triclinic CuGeF6 (P-1)
functional: DFT (r2SCAN)
net spin moment: 0.00 μB/atom

tetragonal La5In2Sn (I4/mcm)
functional: DFT (r2SCAN)
remark: metallic, and in good metals electrons carry most of the heat
B/G ratio: 2.01
speed of sound (longitudinal): 3.26 km/s
shear wave velocity: 1.79 km/s
average sound velocity: 1.99 km/s
Debye temperature: 185 K
minimum lattice thermal conductivity: 0.37 W/m·K

cubic Ag3HfF8 (Pm-3m)
functional: DFT (r2SCAN)
T_Curie: 68 K
mean-field transition temperature T_MF: 85 K
Θ_CW: 85 K
spin-wave bandwidth: 203 meV

tetragonal BaMgAsF (P4/nmm), on the lattice of BaMgPF
functional: GLLB-SC
theoretical E_g: 3.08 eV

BaSrZn2 (Pmc21)
functional: DFT (r2SCAN)
mean Bader atomic volume of barium: 34.9 Å3
mean Bader atomic volume of strontium: 26.1 Å3
mean Bader atomic volume of zinc: 36.2 Å3

tetragonal SrRhIrGa2 (I-4m2)
functional: DFT (r2SCAN)
E_f: -0.71 eV/atom

monoclinic Ba2CdIn2O6 (C2/m)
functional: hybrid DFT (HSE06)
lowest zone-center optical phonon frequency (negative if imaginary): -101.0 1/cm

Zr4IrAl (I422)
functional: DFT (r2SCAN)
remark: metallic, and in good metals electrons carry most of the heat
B/G ratio: 3.60
speed of sound (longitudinal): 4.69 km/s
shear wave velocity: 2.11 km/s
average sound velocity: 2.38 km/s
Debye temperature: 260 K
minimum lattice thermal conductivity: 0.67 W/m·K